DFT results

compound & space group & functional & result \\
\hline
Y2Pd9Sn & P4/mmm, no. 123 & r2SCAN & colour CIELAB (L*) 78; colour CIELAB (a*) 1; colour CIELAB (b*) -2; colour CIELAB (C*) 2 \\
Hf2Ti2N3 & C2/m, no. 12 & r2SCAN & magnetic moment 0.00 μB per atom \\